At the DFT (LDA) level, Ti<sub>3</sub>CN<sub>2</sub> in P-3m1, no. 164 shows a volume of the unit cell of 55.96 Å³ and a number of formula units Z of 1.

According to PET-OMAD-S (machine-learned potential), cubic magnesium germanide has a volume of the unit cell (12 atoms) of 257.1 Å³ and a volume per atom of 21.43 Å³.

At the DFT-PBEsol level, NiNa<sub>2</sub>CuO<sub>4</sub> in P2/m, no. 10 shows a volume of the unit cell (Z = 1) of 80.64 Å³.

At the DFT-r2SCAN level, Yb<sub>8</sub>Tl<sub>3</sub> in P-1, no. 2 shows a volume of the unit cell of 670.3 Å³, a number of formula units Z of 2 and a volume per atom of 30.47 Å³.

At the r²SCANh level, cesium ferrate(VI) in Pnma, no. 62 shows a volume of the unit cell (Z = 4) of 584.6 Å³ and a volume per atom of 20.88 Å³.

At the HSEsol+SOC level, La<sub>3</sub>Au<sub>2</sub>Sn<sub>4</sub> in C2/m, no. 12 shows a volume of the unit cell of 485.2 Å³ and a number of formula units Z of 2.

At the r²SCAN+rVV10 level, Ge<sub>3</sub>TeS<sub>2</sub> in C2/m, no. 12 shows a volume of the unit cell (Z = 4) of 578.6 Å³ and a volume per atom of 24.11 Å³.

At the DFT-r2SCAN level, Cu<sub>2</sub>CdSe<sub>4</sub> in I4<sub>1</sub>/a, no. 88 shows a volume of the unit cell of 592.7 Å³ and a number of atoms in the cell of 28.

According to PBE+D3(BJ), Mg2PI in R3m has a volume of the unit cell (hexagonal axes) of 348.5 Å³, a number of atoms in the cell of 12 and a volume per atom of 29.04 Å³.

At the DFT-r2SCAN level, LaPb<sub>2</sub> in P6/mmm, no. 191 shows a volume of the unit cell (3 atoms) of 95.38 Å³.

At the DFT (LDA) level, RbK2Bi in Fm-3m shows a volume of the unit cell (16 atoms) of 592.9 Å³ and a volume per atom of 37.06 Å³.

According to PET-OMat-S (machine-learned potential), CdZn<sub>2</sub>SeTe<sub>2</sub> in P2, no. 3 has a volume of the unit cell of 159.2 Å³ and a number of atoms in the cell of 6.

According to rSCAN, zinc(II) selenide has a volume of the unit cell of 180.9 Å³ and a number of formula units Z of 4.

According to DFT-r2SCAN, W2Ru3Pt3 in P-6m2 has a volume of the unit cell (Z = 1) of 116.5 Å³.

According to DFT-r2SCAN, cubic perovskite rubidium magnesium fluoride has a volume of the unit cell of 67.10 Å³ and a number of atoms in the cell of 5.

According to PET-OMAD-S+D3(BJ) (machine-learned potential), tin tetrafluoride in C2/c, no. 15 has a volume of the unit cell of 234.3 Å³ and a number of formula units Z of 4.

According to EAM (force field), FeCo in R-3m, no. 166 has a volume of the unit cell (hexagonal axes) of 68.24 Å³ and a number of atoms in the cell of 6.

According to DFT-r2SCAN, K<sub>2</sub>CaP<sub>4</sub>O<sub>12</sub> in I-4, no. 82 has a volume of the unit cell (Z = 2) of 533.9 Å³.

At the SevenNet-l3i5 (machine-learned potential) level, Ga<sub>3</sub>AlAs<sub>4</sub> in Pmm2, no. 25 shows a volume of the unit cell (8 atoms) of 190.5 Å³.

At the DFT-r2SCAN level, Ca<sub>2</sub>MgRh<sub>2</sub> in P4/mbm, no. 127 shows a volume of the unit cell (Z = 2) of 212.0 Å³.

According to SevenNet-l3i5 (machine-learned potential), Ca<sub>2</sub>ZrTiO<sub>6</sub> in P4/mmm, no. 123 has a volume of the unit cell of 131.8 Å³ and a number of atoms in the cell of 10.

According to DFT-r2SCAN, Zr3VC2P2 in P-3m1 has a volume of the unit cell (Z = 2) of 233.1 Å³.

At the MACE-MPA-0 (machine-learned potential) level, Zr<sub>3</sub>RuAl<sub>3</sub>Sn<sub>2</sub> in P-62m, no. 189 shows a volume of the unit cell (9 atoms) of 176.6 Å³.

According to MACE-MPA-0 (machine-learned potential), bismuth oxysulfide in P-3m1, no. 164 has a volume of the unit cell of 94.19 Å³ and a number of atoms in the cell of 5.

According to PET-OMat-S (machine-learned potential), Co5Ni3 in Cmmm has a volume of the unit cell of 173.0 Å³ and a number of atoms in the cell of 16.

At the PET-MAD-S 1.6 (machine-learned potential) level, Y<sub>3</sub>Sc<sub>2</sub> in C2/c, no. 15 shows a volume of the unit cell (20 atoms) of 600.0 Å³.

According to MS2, TaRuBe4 in F-43m has a volume of the unit cell (24 atoms) of 242.9 Å³ and a volume per atom of 10.12 Å³.

According to SCAN, Pd<sub>2</sub>AuAgSn<sub>4</sub> in P-3m1, no. 164 has a volume of the unit cell of 167.5 Å³ and a number of formula units Z of 1.

According to AM05, CaF2 in Fm-3m has a volume of the unit cell (Z = 4) of 161.6 Å³.

At the HISS level, Y<sub>3</sub>Co<sub>2</sub>Pd in P4/mmm, no. 123 shows a volume of the unit cell of 126.5 Å³ and a number of formula units Z of 1.

According to DFT-PBE, CuAl<sub>3</sub> in R-3m, no. 166 has a volume of the unit cell (hexagonal axes) of 181.7 Å³ and a number of atoms in the cell of 12.

According to DFT-PBEsol, anti-K2NiF4-type Ca<sub>4</sub>Bi<sub>2</sub>O has a volume of the unit cell of 360.5 Å³, a number of formula units Z of 2 and a volume per atom of 25.75 Å³.